DFT results

HSE06+D3 gives Na2TiSe3 [C2/m] a cell volume V (24 atoms) of 500.6 Å³ and a volume per atom of 20.86 Å³.
optB88-vdW predicts that LaGa6Zn [P4/mmm] has a cell volume V of 164.3 Å³ and a number of atoms in the cell of 8.
PET-OMat-S (machine-learned potential) predicts that CaCuAl [I4/mmm] has a cell volume V (Z = 4) of 260.6 Å³ and a volume per atom of 21.72 Å³.
r2SCAN gives AgGaO2 [I-42d] a cell volume V of 216.3 Å³ and a number of formula units Z of 4.
HSE06 predicts that Hg3BeS4 [I-42m] has a cell volume V of 357.4 Å³ and a number of atoms in the cell of 16.
PET-OMat-S (machine-learned potential) predicts that YH3 [Pm-3m] has a cell volume V (Z = 1) of 77.20 Å³ and a volume per atom of 19.30 Å³.
r2SCAN gives Ca2Au3Zn [Cm] a cell volume V (Z = 2) of 260.4 Å³.
PBE+U gives NaZnVF6 [P42nm] a cell volume V of 232.4 Å³ and a number of atoms in the cell of 18.
HSE06 predicts that RbW2O6 [Cmmm] has a cell volume V of 265.5 Å³, a number of formula units Z of 2 and a volume per atom of 14.75 Å³.
HSE06 gives Cs2TlInCl4 [P2/m] a cell volume V of 309.4 Å³, a number of formula units Z of 1 and a volume per atom of 38.67 Å³.
optB88-vdW gives LiYZn4Ge4 [P4mm] a cell volume V of 192.9 Å³, a number of formula units Z of 1 and a volume per atom of 19.29 Å³.
PBE gives BC5 [P3m1] a cell volume V (Z = 1) of 36.06 Å³.
r2SCAN predicts that InGa5NPBi4 [Pmm2] has a cell volume V of 316.4 Å³ and a number of formula units Z of 1.
SevenNet-l3i5 (machine-learned potential) predicts that BaRuPb2O6 [R-3] has a cell volume V (hexagonal axes) of 502.7 Å³ and a number of formula units Z of 3.
PBEsol predicts that cubic Ag2O [Pn-3m] has a cell volume V (6 atoms) of 104.0 Å³.
r2SCAN gives Ni5B3 [Amm2] a cell volume V (32 atoms) of 273.3 Å³.
r²SCAN-L predicts that Hf4AgCu [P4/mmm] has a cell volume V of 117.4 Å³ and a number of atoms in the cell of 6.
PBE0 predicts that Si13CO28 [I-4] has a cell volume V (84 atoms) of 1195 Å³.
r2SCAN gives Rb2ZrClI3Br2 [Cm] a cell volume V (18 atoms) of 704.9 Å³.
r2SCAN predicts that WPd72Si23 [P1] has a cell volume V of 1400 Å³ and a number of atoms in the cell of 96.
PBE gives BaSnO2 [P4mm] a cell volume V of 77.57 Å³, a number of atoms in the cell of 4 and a volume per atom of 19.39 Å³.
SevenNet-l3i5 (machine-learned potential) predicts that AlB2-type ScB2 [P6/mmm] has a cell volume V of 30.20 Å³ and a number of formula units Z of 1.
r²SCAN+rVV10 predicts that Pd2Ni2GeSi [P4mm] has a cell volume V of 77.41 Å³ and a number of formula units Z of 1.
r2SCAN predicts that Zn3(BO3)As [R3c] has a cell volume V (hexagonal axes) of 647.5 Å³, a number of atoms in the cell of 48 and a volume per atom of 13.49 Å³.
SevenNet-l3i5 (machine-learned potential) predicts that OsNi2Si [Fm-3m] has a cell volume V of 194.9 Å³ and a number of formula units Z of 4.
HSE06 gives PbNbP2O8 [C2/m] a cell volume V of 336.7 Å³ and a number of formula units Z of 2.
PBE gives Ta2CoSi2 [Immm] a cell volume V (10 atoms) of 141.0 Å³.
PBEsol predicts that La3LuO6 [P3m1] has a cell volume V of 151.1 Å³ and a number of formula units Z of 1.
PET-OMat-S (machine-learned potential) gives CrTaNbN3 [P3m1] a cell volume V of 60.88 Å³ and a number of atoms in the cell of 6.
r²SCAN+rVV10 gives Th(PO2Cl2)(PO4) [P21/c] a cell volume V (Z = 4) of 726.4 Å³.
r2SCAN predicts that LiIn2BiSe2 [I-4m2] has a cell volume V of 360.7 Å³ and a number of formula units Z of 2.
r2SCAN gives Ca2TaIr4Si3 [P-4m2] a cell volume V of 175.0 Å³ and a number of formula units Z of 1.